Calculated properties

| compound | symmetry | system | method | remark | result |
|---|---|---|---|---|---|
| bixbyite indium(III) oxide | - | C_O-Hᵢ complex | HSE06 | C_O–H_i(+7) may not be converged | metastable (6+/7+) transition level above the valence band 1.14 eV; metastable (6+/7+) transition level below the conduction band 1.46 eV |
| Pb₂FeH₆ | Fm3̄m | - | PET-OMat-S (machine-learned potential) | - | longitudinal sound velocity vl (polycrystalline) 2.836 km s⁻¹; polycrystalline transverse sound velocity 0.990 km s⁻¹; Debye characteristic temperature from elastic data 148.9 K |
| AgMn₂InS₄ | I4̄2m | - | r2SCAN | - | formation energy from the elements -0.84 eV/atom |
| ordered BeSn₀.₅Ge₀.₅P₂ | I4̄ | V_Sn defect, in the growth limit that most favours this defect | r2SCAN with HSE06 band edges | - | formation energy with the Fermi level at midgap 2.29 eV |
| CdSc₂Se₄ | Fd3̄m | Co_Sc defect, in the growth limit that most favours this defect | r2SCAN+rVV10 with HSE06 band edges | - | defect formation energy at the valence band maximum (q = 0) 0.98 eV; defect formation energy at the valence band maximum (q = -1) 1.77 eV |
| chalcopyrite AgGaSe2 | I-42d | Se on Ga's site, in the growth that favours it most | r2SCAN with HSE06 band edges | - | defect formation energy at the valence band maximum (q = +1) 1.12 eV; defect formation energy at the valence band maximum (q = 0) 1.62 eV; defect formation energy at the valence band maximum (q = -1) 2.42 eV |
| Cs₂SrEuBi₂ | P4̄m2 | - | r2SCAN+rVV10 | - | convex hull distance ΔE_hull 1 meV/atom; cohesive energy of the solid 2.72 eV/atom; density ρ 5.30 g cm⁻³; formation enthalpy with spin-orbit coupling -0.869 eV/atom |
| Ag₃Co₃Se₅S | Cm | - | HSE06 | - | volume per atom 19.6 Å^3/atom |